Simulation summary

r²SCAN+rVV10 run on CsCd4As3 [R-3m, rhombohedral] finished: energy above hull = 16 meV/atom, cohesive energy = 2.25 eV/atom, states at Fermi level = 0.013 per eV per atom, unenhanced Sommerfeld coefficient = 0.24 mJ/(mol K²), density = 6.05 g/cm³
r²SCAN run on DyFe4Al8 [I4/mmm, tetragonal] finished: energy above hull = 0.0 meV/atom, states at Fermi level = 0.47 per eV per atom, unenhanced Sommerfeld coefficient = 14.6 mJ/(mol K²), density = 5.27 g/cm³, net moment without 4f moments = 7.03 μB per formula unit
r²SCAN run on Mg8Pd2Si [C2/m, monoclinic] finished: energy above hull = 53 meV/atom, cohesive energy = 2.72 eV/atom, states at Fermi level = 0.32 per eV per atom, unenhanced Sommerfeld coefficient = 8.2 mJ/(mol K²), density = 3.43 g/cm³
r²SCAN run on Ba2Pd3Ga4Sn [P-4m2, tetragonal] finished: energy above hull = 74 meV/atom, cohesive energy = 3.74 eV/atom, states at Fermi level = 0.55 per eV per atom, unenhanced Sommerfeld coefficient = 13.0 mJ/(mol K²), density = 7.40 g/cm³, formation energy with spin-orbit coupling = -0.634 eV/atom
r²SCAN run on FeCuZn4 [Cmmm] finished: energy above hull = 73 meV/atom, cohesive energy = 2.41 eV/atom, states at Fermi level = 0.30 per eV per atom, unenhanced Sommerfeld coefficient = 4.26 mJ/(mol K²), density = 8.07 g/cm³
r²SCAN+U run on Ag2CrO2 [P-3m1, trigonal] finished: energy above hull = 21 meV/atom, states at Fermi level = 0.31 per eV per atom, unenhanced Sommerfeld coefficient = 3.60 mJ/(mol K²), density = 7.61 g/cm³
r²SCAN run on Sr2CaAu4Zn3 [P-4m2, tetragonal] finished: energy above hull = 71 meV/atom, cohesive energy = 2.96 eV/atom, states at Fermi level = 0.47 per eV per atom, unenhanced Sommerfeld coefficient = 11.2 mJ/(mol K²), density = 8.60 g/cm³, formation energy with spin-orbit coupling = -0.585 eV/atom
r²SCAN run on Co4Rh [I4/m, tetragonal] finished: energy above hull = 0.0 meV/atom, cohesive energy = 4.89 eV/atom, states at Fermi level = 0.76 per eV per atom, unenhanced Sommerfeld coefficient = 8.90 mJ/(mol K²), density = 9.60 g/cm³
r²SCAN run on CsHg2F8 [Immm] finished: energy above hull = 0.0 meV/atom, cohesive energy = 2.34 eV/atom, states at Fermi level = 0.20 per eV per atom, unenhanced Sommerfeld coefficient = 5.3 mJ/(mol K²), density = 5.16 g/cm³, formation energy with spin-orbit coupling = -1.569 eV/atom
r²SCAN run on LaAg2SnGe [I4mm] finished: energy above hull = 11 meV/atom, cohesive energy = 3.84 eV/atom, states at Fermi level = 0.24 per eV per atom, unenhanced Sommerfeld coefficient = 2.85 mJ/(mol K²), density = 7.96 g/cm³, formation energy with spin-orbit coupling = -0.483 eV/atom
r²SCAN run on Cu4Zn4Al [I4/mmm, tetragonal] finished: energy above hull = 80 meV/atom, cohesive energy = 2.86 eV/atom, states at Fermi level = 0.23 per eV per atom, unenhanced Sommerfeld coefficient = 4.86 mJ/(mol K²), density = 7.84 g/cm³
r²SCAN+rVV10 run on CrRhSe4 [C2/m, monoclinic] finished: energy above hull = 102 meV/atom, cohesive energy = 3.92 eV/atom, states at Fermi level = 0.58 per eV per atom, unenhanced Sommerfeld coefficient = 8.22 mJ/(mol K²), density = 6.57 g/cm³
r²SCAN run on Nb2Ni3Ga [P63/mmc] finished: energy above hull = 23 meV/atom, cohesive energy = 5.28 eV/atom, states at Fermi level = 0.90 per eV per atom, unenhanced Sommerfeld coefficient = 12.78 mJ/(mol K²), density = 8.96 g/cm³
r²SCAN run on SrCa2Pd7B2 [R-3m, rhombohedral] finished: energy above hull = 47 meV/atom, cohesive energy = 4.55 eV/atom, states at Fermi level = 0.22 per eV per atom, unenhanced Sommerfeld coefficient = 6.2 mJ/(mol K²), density = 7.65 g/cm³
r²SCAN run on SrScHfPt2 [I-4m2, tetragonal] finished: energy above hull = 49 meV/atom, cohesive energy = 5.69 eV/atom, states at Fermi level = 0.96 per eV per atom, unenhanced Sommerfeld coefficient = 11.30 mJ/(mol K²), density = 9.98 g/cm³, formation energy with spin-orbit coupling = -0.977 eV/atom
r²SCAN run on Ca2RhPd3Sn4 [P-4m2, tetragonal] finished: energy above hull = 33 meV/atom, cohesive energy = 4.18 eV/atom, states at Fermi level = 0.50 per eV per atom, unenhanced Sommerfeld coefficient = 11.8 mJ/(mol K²), density = 7.41 g/cm³, formation energy with spin-orbit coupling = -0.679 eV/atom
r²SCAN run on ThOs2B2 [Fddd] finished: energy above hull = 0.0 meV/atom, cohesive energy = 7.49 eV/atom, states at Fermi level = 0.27 per eV per atom, unenhanced Sommerfeld coefficient = 3.20 mJ/(mol K²), density = 13.89 g/cm³, formation energy with spin-orbit coupling = -0.567 eV/atom
r²SCAN+rVV10 run on Ti2IrTe6 [C2/m, monoclinic] finished: energy above hull = 45 meV/atom, cohesive energy = 4.23 eV/atom, states at Fermi level = 0.26 per eV per atom, unenhanced Sommerfeld coefficient = 5.58 mJ/(mol K²), density = 7.17 g/cm³, formation energy with spin-orbit coupling = -0.613 eV/atom
r²SCAN run on MnPd6Au [P4/mmm, tetragonal] finished: energy above hull = 4 meV/atom, cohesive energy = 4.13 eV/atom, states at Fermi level = 0.88 per eV per atom, unenhanced Sommerfeld coefficient = 16.56 mJ/(mol K²), density = 12.15 g/cm³, formation energy with spin-orbit coupling = -0.221 eV/atom
r²SCAN run on NbMnIrAl [F-43m, cubic] finished: energy above hull = 56 meV/atom, cohesive energy = 5.64 eV/atom, states at Fermi level = 0.02 per eV per atom, unenhanced Sommerfeld coefficient = 0.20 mJ/(mol K²), density = 10.81 g/cm³, formation energy with spin-orbit coupling = -0.540 eV/atom
r²SCAN run on CoRu3Al4 [I4/mmm, tetragonal] finished: energy above hull = 7 meV/atom, cohesive energy = 5.42 eV/atom, states at Fermi level = 0.60 per eV per atom, unenhanced Sommerfeld coefficient = 11.20 mJ/(mol K²), density = 7.58 g/cm³
r²SCAN+rVV10 run on Y2TeSe [P63/mmc] finished: energy above hull = 0.0 meV/atom, cohesive energy = 5.32 eV/atom, states at Fermi level = 0.27 per eV per atom, unenhanced Sommerfeld coefficient = 2.52 mJ/(mol K²), density = 6.10 g/cm³, formation energy with spin-orbit coupling = -1.844 eV/atom
r²SCAN run on Li3Ag2NpS6 [C2/m] finished: energy above hull = 84 meV/atom, cohesive energy = 3.71 eV/atom, states at Fermi level = 0.24 per eV per atom, unenhanced Sommerfeld coefficient = 6.8 mJ/(mol K²), density = 4.96 g/cm³, formation energy with spin-orbit coupling = -1.012 eV/atom
r²SCAN run on ScRh2Sb2 [Pmmn, orthorhombic] finished: energy above hull = 96 meV/atom, cohesive energy = 4.74 eV/atom, states at Fermi level = 0.50 per eV per atom, unenhanced Sommerfeld coefficient = 5.85 mJ/(mol K²), density = 8.38 g/cm³, formation energy with spin-orbit coupling = -0.737 eV/atom
r²SCAN run on Nb5Ga2Sb [I4/mcm, tetragonal] finished: energy above hull = 0.0 meV/atom, cohesive energy = 5.48 eV/atom, states at Fermi level = 0.21 per eV per atom, unenhanced Sommerfeld coefficient = 4.00 mJ/(mol K²), density = 8.53 g/cm³, formation energy with spin-orbit coupling = -0.434 eV/atom
r²SCAN run on SmCoGa2 [Cmmm, orthorhombic] finished: energy above hull = 67 meV/atom, states at Fermi level = 0.53 per eV per atom, unenhanced Sommerfeld coefficient = 5.00 mJ/(mol K²), density = 7.80 g/cm³, net moment without 4f moments = 0.00 μB per formula unit
r²SCAN+rVV10 run on NiAu2Sb6 [P-31m] finished: energy above hull = 80 meV/atom, cohesive energy = 3.28 eV/atom, states at Fermi level = 0.37 per eV per atom, unenhanced Sommerfeld coefficient = 7.92 mJ/(mol K²), density = 8.94 g/cm³, formation energy with spin-orbit coupling = -0.033 eV/atom
r²SCAN+rVV10 run on Y5In2Te2 [Cmce, orthorhombic] finished: energy above hull = 0.0 meV/atom, cohesive energy = 4.61 eV/atom, states at Fermi level = 0.41 per eV per atom, unenhanced Sommerfeld coefficient = 8.73 mJ/(mol K²), density = 6.08 g/cm³, formation energy with spin-orbit coupling = -1.047 eV/atom
r²SCAN run on Fe2RuGe [F-43m] finished: energy above hull = 57 meV/atom, cohesive energy = 4.99 eV/atom, states at Fermi level = 0.57 per eV per atom, unenhanced Sommerfeld coefficient = 5.36 mJ/(mol K²), density = 9.39 g/cm³
r²SCAN run on LaNb6Sn5 [R-3m, rhombohedral] finished: energy above hull = 0.0 meV/atom, cohesive energy = 5.26 eV/atom, states at Fermi level = 0.44 per eV per atom, unenhanced Sommerfeld coefficient = 12.4 mJ/(mol K²), density = 8.33 g/cm³, formation energy with spin-orbit coupling = -0.364 eV/atom
r²SCAN+U run on NiAu2GaO4 [P-3m1, trigonal] finished: energy above hull = 3 meV/atom, states at Fermi level = 0.33 per eV per atom, unenhanced Sommerfeld coefficient = 6.24 mJ/(mol K²), density = 10.32 g/cm³, formation energy with spin-orbit coupling = -1.093 eV/atom
r²SCAN run on Y2Pd4In3 [Cmce] finished: energy above hull = 59 meV/atom, cohesive energy = 4.31 eV/atom, states at Fermi level = 0.51 per eV per atom, unenhanced Sommerfeld coefficient = 10.71 mJ/(mol K²), density = 8.60 g/cm³